Q: What does r²SCAN give for ScRhPdPt (space group Pmmm)?
A: The field gradient Vzz (Sc) is -0.62 ×10²¹ V/m², the field gradient's asymmetry (Sc) is 0.53, the quadrupole coupling size (Sc) is 3.31 MHz, the highest NQR line (Sc) is 0.688 MHz, the field gradient Vzz (Rh) is -3.98 ×10²¹ V/m² and the field gradient's asymmetry (Rh) is 0.25.

Task: estimate the r²SCAN result for Ga₄CaBaO₈ (space group Imm2, orthorhombic).
Answer: field gradient Vzz (Ba) -11.8 ×10²¹ V/m², field gradient's asymmetry (Ba) 0.26, quadrupole coupling size (Ba) 67.2 MHz, highest NQR line (Ba) 34.0 MHz, field gradient Vzz (Ca) -3.17 ×10²¹ V/m² and field gradient's asymmetry (Ca) 0.40

Q: What does r²SCAN+U give for TaTiMnO₆ (space group P4₂nm, tetragonal)?
A: The field gradient Vzz (Mn) is -9.14 ×10²¹ V/m², the field gradient's asymmetry (Mn) is 0.25, the quadrupole coupling size (Mn) is 72.9 MHz, the highest NQR line (Mn) is 21.6 MHz, the field gradient Vzz (Ti) is 3.79 ×10²¹ V/m² and the field gradient's asymmetry (Ti) is 0.93.

Q: What does r²SCAN give for RhGeSbO₆ (space group P3̄1c, trigonal)?
A: The field gradient Vzz (Rh) is -1.48 ×10²¹ V/m², the field gradient's asymmetry (Rh) is 0.00, the field gradient Vzz (Ge) is 2.16 ×10²¹ V/m², the field gradient's asymmetry (Ge) is 0.00, the quadrupole coupling size (Ge) is 10.2 MHz and the highest NQR line (Ge) is 1.70 MHz.

Q: What does r²SCAN give for Rh₂Nb₅Ta₅ (space group C2/m, monoclinic)?
A: The field gradient Vzz (Rh) is -3.27 ×10²¹ V/m² and the field gradient's asymmetry (Rh) is 0.50.

Q: What does r²SCAN+rVV10 give for Y3ScC2 (space group C2/m)?
A: The field gradient Vzz (Sc) is 1.36 ×10²¹ V/m², the field gradient's asymmetry (Sc) is 0.13, the quadrupole coupling size (Sc) is 7.24 MHz and the highest NQR line (Sc) is 1.55 MHz.

Q: What does r²SCAN give for CsPaGeO5 (space group C2/c)?
A: The field gradient Vzz (Ge) is 2.28 ×10²¹ V/m², the field gradient's asymmetry (Ge) is 0.61, the quadrupole coupling size (Ge) is 10.8 MHz and the highest NQR line (Ge) is 1.74 MHz.

Q: What does r²SCAN give for Sn₅Co₂ (space group C2/c, monoclinic)?
A: The field gradient Vzz (Co) is 3.28 ×10²¹ V/m², the field gradient's asymmetry (Co) is 0.20, the quadrupole coupling size (Co) is 33.3 MHz and the highest NQR line (Co) is 7.10 MHz.

Task: estimate the r²SCAN+rVV10 result for (C₆H₁₀N₂)(ClO₄)₂ (space group P1̄, triclinic).
Answer: field gradient Vzz (N) 2.25 ×10²¹ V/m², field gradient's asymmetry (N) 0.15, quadrupole coupling size (N) 1.11 MHz, highest NQR line (N) 0.877 MHz, field gradient Vzz (Cl) 0.35 ×10²¹ V/m² and field gradient's asymmetry (Cl) 0.46

Q: What does r²SCAN give for PdSnSe (space group Pca21)?
A: The field gradient Vzz (Sn) is 13.2 ×10²¹ V/m², the field gradient's asymmetry (Sn) is 0.27, the field gradient Vzz (Se) is -1.00 ×10²¹ V/m² and the field gradient's asymmetry (Se) is 0.89.

Q: What does r²SCAN give for Mg5AgIn2 (space group Imm2)?
A: The field gradient Vzz (Ag) is 2.26 ×10²¹ V/m² and the field gradient's asymmetry (Ag) is 0.93.

Q: What does r²SCAN give for Nb₄Ti₂Ba₇O₂₁ (space group R3̄m, rhombohedral)?
A: The field gradient Vzz (Ti) is 2.87 ×10²¹ V/m², the field gradient's asymmetry (Ti) is 0.00, the quadrupole coupling size (Ti) is 17.1 MHz and the highest NQR line (Ti) is 3.67 MHz.

Task: estimate the r²SCAN+U result for KAgPu2Cl8 (space group P2/m).
Answer: field gradient Vzz (K) -1.31 ×10²¹ V/m², field gradient's asymmetry (K) 0.79, quadrupole coupling size (K) 1.90 MHz, highest NQR line (K) 1.05 MHz, field gradient Vzz (Ag) 7.10 ×10²¹ V/m² and field gradient's asymmetry (Ag) 0.17

Task: estimate the r²SCAN result for ZrY₄P₅ (space group I4/mmm, tetragonal).
Answer: field gradient Vzz (Zr) -7.48 ×10²¹ V/m², field gradient's asymmetry (Zr) 0.00, quadrupole coupling size (Zr) 31.8 MHz and highest NQR line (Zr) 9.55 MHz

Q: What does r²SCAN give for BaN₂ (space group I4/mmm, tetragonal)?
A: The field gradient Vzz (Ba) is -15.8 ×10²¹ V/m², the field gradient's asymmetry (Ba) is 0.00, the quadrupole coupling size (Ba) is 90.4 MHz, the highest NQR line (Ba) is 45.2 MHz, the field gradient Vzz (N) is -0.92 ×10²¹ V/m² and the field gradient's asymmetry (N) is 0.00.

Task: estimate the r²SCAN result for NiSbSe (space group Pmn2₁, orthorhombic).
Answer: field gradient Vzz (Ni) 2.02 ×10²¹ V/m², field gradient's asymmetry (Ni) 0.33, quadrupole coupling size (Ni) 7.90 MHz, highest NQR line (Ni) 4.02 MHz, field gradient Vzz (Sb) 28.4 ×10²¹ V/m² and field gradient's asymmetry (Sb) 0.16